DFT results

Pt$_{2}$CuAl (space group I4/mmm, #139), (112)-oriented surface / r2SCAN (remark: on (112), C next to Pt, O to Al and Cu) / DFT-r2SCAN reaction barrier for CO$_{2}$ dissociation starting from the free molecule and clean surface: 0.22 eV / activation barrier E$_{a}$ for CO$_{2}$(ads) dissociation calculated with the r2SCAN functional: 0.62 eV / transition-state energy E$_{TS}$ for dissociative adsorption of CO$_{2}$ (r²SCAN): 0.22 eV